{"formula": "4H-SiC", "case": "beryllium–phosphorus complex (Be_Si–P_Si)", "xc": "DFT-HSE06", "net spin moment (charge 0) [μB]": 1, "net spin moment (charge -1) [μB]": 0}
{"formula": "a-Be₂Y₂O₅ on top of MoS₂ monolayer", "xc": "r²SCAN with hybrid band edges", "remark": "a learned potential made the glass; this method failed its lab check", "electron barrier [eV]": 3.747, "hole barrier [eV]": 0.743}